compound & symmetry & theory & result \\
\hline
Ba3Cu3Sc4O12 & I4/mcm & r2SCAN+U & minimum copper–oxygen bond distance d$_{min}$ 1.95 Å; minimum scandium–oxygen bond distance d$_{min}$ 2.04 Å; minimum barium–oxygen bond distance d$_{min}$ 2.68 Å \\
ZnSc$_{2}$F$_{8}$ & C2/m & r²SCAN & minimum zinc–fluorine bond distance d$_{min}$ 1.91 Å; minimum scandium–fluorine bond distance d$_{min}$ 1.97 Å \\
Na$_{2}$PaU$_{2}$Se$_{6}$ & C2/m & r2SCAN+rVV10 & minimum protactinium–selenium bond distance d$_{min}$ 2.87 Å; minimum uranium–selenium bond distance d$_{min}$ 2.93 Å; minimum sodium–selenium bond distance d$_{min}$ 3.01 Å \\
Ti$_{2}$Ni$_{9}$Ge & P4/mmm & r²SCAN & minimum nickel–germanium bond distance d$_{min}$ 2.50 Å; smallest nickel–nickel separation d$_{min}$ 2.50 Å; minimum titanium–nickel bond distance d$_{min}$ 2.52 Å \\
Rh$_{13}$Al$_{2}$ & P$\bar{1}$ & r²SCAN & minimum rhodium–aluminum bond distance d$_{min}$ 2.63 Å; smallest rhodium–rhodium separation d$_{min}$ 2.64 Å \\
Sr$_{4}$RhZn$_{3}$ & Pmm2 & r²SCAN & minimum rhodium–zinc bond distance d$_{min}$ 2.52 Å; smallest zinc–zinc separation d$_{min}$ 2.57 Å; minimum strontium–rhodium bond distance d$_{min}$ 3.09 Å; minimum strontium–zinc bond distance d$_{min}$ 3.18 Å \\
Ba$_{3}$Rh$_{7}$B$_{2}$ & R$\bar{3}$m & r²SCAN & minimum rhodium–boron bond distance d$_{min}$ 2.18 Å; smallest rhodium–rhodium separation d$_{min}$ 2.71 Å; minimum barium–rhodium bond distance d$_{min}$ 3.17 Å \\
Y$_{2}$Pd$_{5}$Cu$_{5}$ & Pmmm & r²SCAN & smallest copper–copper separation d$_{min}$ 2.50 Å; minimum palladium–copper bond distance d$_{min}$ 2.59 Å; minimum yttrium–palladium bond distance d$_{min}$ 2.87 Å \\
trigonal Li2UI6 & No. 162 & r2SCAN+rVV10 & minimum lithium–iodine bond distance d$_{min}$ 2.99 Å; minimum uranium–iodine bond distance d$_{min}$ 3.01 Å \\
Hf$_{3}$Zr$_{3}$CoAs$_{2}$ & P$\bar{6}$2m & r²SCAN & minimum hafnium–cobalt bond distance d$_{min}$ 2.54 Å; minimum zirconium–arsenic bond distance d$_{min}$ 2.87 Å \\
Ac2IrHg & R-3m & r²SCAN & minimum actinium–iridium bond distance d$_{min}$ 2.99 Å; minimum actinium–mercury bond distance d$_{min}$ 3.49 Å \\
Ca2CuO2F2 & I4/mmm & r²SCAN & minimum copper–oxygen bond distance d$_{min}$ 1.92 Å; minimum calcium–fluorine bond distance d$_{min}$ 2.35 Å \\